Simulation summary

Compound	Symmetry	Functional	Conventional cell volume [Å³]	Number of formula units Z	Volume per atom [Å³]
BiGa₂Se₄	P4/nnc	r²SCAN+rVV10	754.0	4	26.93